Formula & Symmetry & System & Method & Remark & Result \\
\hline
BiSb$_2$GaSe$_6$ & - & sheet & HSE06 & doubtful & ionization potential 5.7 eV \\
TaPd6Sn & P4/mmm & - & r2SCAN & - & tantalum 5d occupation number per atom 3.6; centroid of the occupied Ta 5d PDOS (E$_F$ = 0) -3.91 eV; palladium 4d occupation number per atom 9.3; centroid of the occupied Pd 4d PDOS (E$_F$ = 0) -3.67 eV; tin 5s occupation number per atom 1.4; centroid of the occupied Sn 5s PDOS (E$_F$ = 0) -8.08 eV \\
CaZnO2 & Pnma & electrons & r2SCAN + SOC & - & S at carrier concentration 1e+18 cm⁻³ and T = 300 K -365 μV/K; S at carrier concentration 1e+19 cm⁻³ and T = 300 K -179 μV/K; S at carrier concentration 1e+20 cm⁻³ and T = 300 K -52 μV/K \\
tetragonal Ti$_8$NiZn$_3$ & P4/mmm & - & r2SCAN & - & elastic stiffness constant C$_{11}$ 209 GPa; elastic stiffness constant C$_{12}$ 65.3 GPa; elastic stiffness constant C$_{13}$ 114 GPa; elastic stiffness constant C$_{33}$ 150 GPa; elastic stiffness constant C$_{44}$ 105 GPa; elastic stiffness constant C$_{66}$ 46.7 GPa \\
BaAg2Te2 & Pnma & (001) surface, ending in BaTe over Ag & r2SCAN+rVV10 & - & Te surface-atom displacement along the outward normal, referenced to the slab center 0.04 Å; Ba surface-atom displacement along the outward normal, referenced to the slab center -0.36 Å \\
monoclinic BaSb$_3$ & C2/m & - & r2SCAN+rVV10 & - & D(E$_F$) 0.12 per eV per atom \\
RbCd3Cl7 & C2/m & - & r2SCAN+rVV10 shifted to the HSE06 gap & - & E$_{onset}$ (direct absorption, α = 1/μm) 4.24 eV; calculated onset energy in excess of the band gap E$_g$ 0.25 eV; E$_{onset}$ (direct absorption, α = 10/μm) 5.05 eV; linear absorption coefficient (direct transitions, 589 nm) 0.00 per μm; η$_{max}$ of an ideal 0.5 μm thick solar cell (direct transitions only) 0.0 % \\
orthorhombic FePt$_3$ & Cmmm & - & r2SCAN & - & average Bader charge of Fe 0.90 e; average Bader charge of Pt -0.30 e \\
monoclinic NiSnSbO$_6$ & C2/c & - & r2SCAN+U & - & largest local spin moment inside an integration sphere 1.75 μB \\
tetragonal Rb$_3$NiF$_7$ & P4/mbm & - & HSE06 & - & calculated bandgap 2.9 eV \\
orthorhombic AgMoO$_2$(AsO$_4$) & P2$_1$2$_1$2$_1$ & - & DD-r2SCANH with spin-orbit coupling & - & difference between the lowest direct and fundamental band gaps (E$_{dir}$ − E$_g$) in DD-r2SCANH 0.02 eV \\
Im-3m Mo(111) on P-3m1 Ge2Sb2Te5(0001) & - & - & r2SCAN+rVV10 & this method failed a lab check: work of separation & work of separation W$_{sep}$ 1.86 J/m2 \\